First-principles data

crystal, space group, system, method, (PF/τ)_max (300 K) [×10¹⁰ W/(m K² s)], (PF/τ)_max (600 K) [×10¹⁰ W/(m K² s)], (PF/τ)_max (900 K) [×10¹⁰ W/(m K² s)]
Sr2CaAs2O8, R-3m, conduction electrons, r2SCAN with spin–orbit coupling, 2.7, 7.4, 13
Ba2TiO4, P21/c, electrons, r2SCAN with spin–orbit coupling, 7.5, 16, 23
AuLaSrS3, Cmcm, holes, HSE06 with spin–orbit coupling, 8.2, 22, 34